First-principles data

Task: estimate the HSEsol result for BaSiTeO6 [P312].
Answer: heat of formation -2.26 eV per atom

Q: What does r2SCAN give for monoclinic chromium iron phosphide CrFeP4 [P2/m, No. 10]?
A: The heat of formation is -0.38 eV per atom.

Task: estimate the r²SCAN+D4 result for tetragonal HClO [I-4, No. 82].
Answer: heat of formation -0.41 eV per atom

Task: estimate the r²SCAN+rVV10 result for cubic LiSrBi intermetallic [F-43m, No. 216].
Answer: heat of formation -0.84 eV per atom

Task: estimate the r2SCAN result for hexagonal SrZnOSe [P6_3mc, No. 186].
Answer: heat of formation -2.01 eV per atom

Task: estimate the PBEsol result for Nb2CAs MAX phase.
Answer: heat of formation -0.75 eV per atom

Task: estimate the r²SCAN+rVV10 result for tetragonal lithium bismuth sulfide LiBiS2 [I4_1/amd, No. 141].
Answer: heat of formation -0.85 eV per atom

Task: estimate the PBE result for V6SnSi [Pm-3].
Answer: heat of formation -0.24 eV per atom

Q: What does r2SCAN give for Co3Cu2Be2Ga2 [I4/mmm]?
A: The heat of formation is -0.15 eV per atom.

Task: estimate the HSE06 result for Na2Cu2PH [Pmmn].
Answer: heat of formation -0.18 eV per atom

Q: What does r²SCAN+rVV10 give for monoclinic ordered Rb0.5K1.5S3 [Cm, No. 8]?
A: The heat of formation is -0.97 eV per atom.

Q: What does r2SCAN give for tetragonal barium uranium zirconium oxide Ba3U2Zr2O13 [I4/mmm, No. 139] (spin polarization neglected)?
A: The heat of formation is -3.42 eV per atom.

Task: estimate the HSE06+D3 result for RbLa2I4Br [I4/mcm].
Answer: heat of formation -1.72 eV per atom

Q: What does r2SCAN give for orthorhombic sodium vanadium oxide Na3VO4 [Pmn2_1, No. 31]?
A: The heat of formation is -2.34 eV per atom.
Experiment gives Na3VO4 (phase not stated) a formation enthalpy of -420 kcal/mol (298 K).

Task: estimate the r2SCAN result for monoclinic BaBe2(BO3)(PO4) [Pc, No. 7] (spin polarization neglected).
Answer: heat of formation -2.93 eV per atom

Task: estimate the SevenNet-l3i5 (machine-learned potential) result for hexagonal barium phosphide BaP2 [P6/mmm, No. 191].
Answer: heat of formation -0.69 eV per atom

Q: What does PBEsol give for hexagonal LiMgIr intermetallic [P6_3/mmc, No. 194]?
A: The heat of formation is -0.19 eV per atom.

Q: What does PBEsol give for cubic HfAg2In intermetallic [Fm-3m, No. 225]?
A: The heat of formation is -0.10 eV per atom.

Q: What does r2SCAN give for cubic barium zinc hydride Ba2ZnH6 [Fm-3m, No. 225]?
A: The heat of formation is -0.48 eV per atom.

Task: estimate the r2SCAN result for RbK2Ag3Bi2 [R-3m].
Answer: heat of formation -0.35 eV per atom

Task: estimate the PW91 result for CuRu3Al2 [P-3m1].
Answer: heat of formation -0.27 eV per atom

Task: estimate the PBE result for hexagonal LuNi5 intermetallic [P6/mmm, No. 191].
Answer: heat of formation -0.32 eV per atom

Task: estimate the r2SCAN result for hexagonal Li2SrMg3 intermetallic [P6/mmm, No. 191].
Answer: heat of formation -0.04 eV per atom

Task: estimate the r2SCAN result for tetragonal lutetium iridium beryllium boride LuIr2BeB [P4/nmm, No. 129].
Answer: heat of formation -0.76 eV per atom